Ba2B4Se13 (#14) / DFT (r2SCAN) / unit-cell volume 1936 Å³ / number of atoms in the cell 76
K2ReF6 (potassium hexafluororhenate(IV)) (#164) / DFT (r2SCAN) / volume of the unit cell 134.1 Å³ / number of atoms in the cell 9 / volume per atom 14.90 Å³
CaPdPtGe2 (I-4m2) / DFT (PBEsol) / unit cell volume (Z = 2) 185.2 Å³
Sr2CuO3Cl (#129) / r2SCAN+U+rVV10 / unit cell volume 213.4 Å³ / number of atoms in the cell 14 / volume per atom 15.24 Å³
Hf2WAl3 (R-3m) / DFT (r2SCAN) / unit-cell volume (hexagonal axes) 313.6 Å³ / number of formula units Z 3
TaWO5 (#38) / DFT (PBEsol) / volume of the unit cell 189.2 Å³ / number of atoms in the cell 14 / volume per atom 13.51 Å³
MgSnO3 (magnesium metastannate) (#140) / SevenNet-0 (machine-learned potential) / cell volume V (20 atoms) 244.2 Å³ / volume per atom 12.21 Å³
Ca2AuAg (#225) / DFT (r2SCAN) / cell volume V 384.7 Å³ / number of atoms in the cell 16
MgZn2Se3 (#9) / DFT (r2SCAN) / unit cell volume (24 atoms) 572.6 Å³
LaPtAg (Cmcm) / DFT (r2SCAN) / unit cell volume 281.3 Å³ / number of atoms in the cell 12
CaCu2O2 (I41/amd) / r2SCAN+U+rVV10 / volume of the conventional unit cell (20 atoms) 254.8 Å³
Al2CO (aluminum monoxycarbide) (#33) / DFT (r2SCAN) / unit cell volume 177.9 Å³ / number of atoms in the cell 16
vacancy-ordered double perovskite Cs2WCl6 (Fm-3m) / DFT (PBE) / unit-cell volume (Z = 4) 1175 Å³ / volume per atom 32.63 Å³
monoclinic lithium zirconate / DFT (PBEsol) / conventional cell volume 239.9 Å³ / number of atoms in the cell 24
NaB2P2 (Pmm2) / DFT (PBEsol) / cell volume V 84.85 Å³ / number of formula units Z 1
ZnHfRuO6 (P-31c) / DFT (r2SCAN) / unit-cell volume 200.9 Å³ / number of atoms in the cell 18 / volume per atom 11.16 Å³
MnCoSi4 (C2/m) / DFT (r2SCAN) / unit-cell volume (48 atoms) 596.2 Å³
SrNiSi (P4/nmm) / DFT (r2SCAN) / cell volume 141.2 Å³ / number of atoms in the cell 6 / volume per atom 23.53 Å³
Bi4SSe5 (#12) / PET-OMat-S+D3(BJ) (machine-learned potential) / cell volume V 556.1 Å³ / number of formula units Z 2
Ti3Bi (#194) / DFT (PBE) / unit cell volume 150.7 Å³ / number of atoms in the cell 8
SrCu2O2 (I41/amd) / SevenNet-0 (machine-learned potential) / unit cell volume 300.8 Å³ / number of formula units Z 4
MoCuFeAl (P4mm) / SevenNet-0 (machine-learned potential) (remark: doubtful: it relaxed to a cell whose proportions differ from the given one's by over 8%) / unit cell volume 50.58 Å³ / number of formula units Z 1 / volume per atom 12.65 Å³
MgGa2SnN4 (#25) / TM (remark: doubtful: the cell isn't fully relaxed) / cell volume (8 atoms) 96.85 Å³
Cs2NaRhF6 (#186) / r2SCAN+rVV10 / cell volume V (Z = 2) 337.0 Å³
BaLaZnTaO6 (#4) / hybrid DFT (HSE06) / unit-cell volume (Z = 2) 265.8 Å³ / volume per atom 13.29 Å³
C8H8BrNS2 (#4) / rVV10 / volume of the conventional unit cell (40 atoms) 476.7 Å³
LaZn2GaAl (#44) / PET-OMat-S (machine-learned potential) / unit cell volume 200.4 Å³ / number of atoms in the cell 10 / volume per atom 20.04 Å³
Nb3Ru (Fm-3m) / SOGGA / volume of the conventional unit cell 257.6 Å³ / number of formula units Z 4
Ni4GeO6 (#51) / r2SCAN+U / cell volume 217.1 Å³ / number of formula units Z 2 / volume per atom 9.870 Å³
CaSrHf2O6 (#123) / DFT (PBEsol) / unit cell volume 135.6 Å³ / number of formula units Z 1
Ga2SnGeSb2Te8 (#6) / rev-vdW-DF2 / unit-cell volume (14 atoms) 419.3 Å³
NaS (sodium disulfide) (#139) / optB88-vdW / unit-cell volume (8 atoms) 231.0 Å³